First-principles data

Crystal; Space group; Theory; Result
Ta2O5; C2/m; PET-OMat-S (machine-learned potential); "unit-cell volume 260.9 Å³; number of formula units Z 2; volume per atom 18.63 Å³"
monoclinic Ba2BrI3; C2/m; HSE06; "unit-cell volume 1328 Å³; number of formula units Z 4"
cubic O6SnSrTi2; Fm-3m; SevenNet-0 (machine-learned potential); "unit-cell volume 491.7 Å³; number of atoms in the cell 40"
cubic Fe2MnPd; Fm-3m; r²SCAN; unit-cell volume (16 atoms) 214.8 Å³